Calculated properties

HfB2O5 (space group P1), start: r²SCAN; G₀W₀@r2SCAN; least direct gap by G0W0 from r2SCAN: 7.41 eV; excess of the least direct gap over the band gap by G0W0 from r2SCAN: 0.03 eV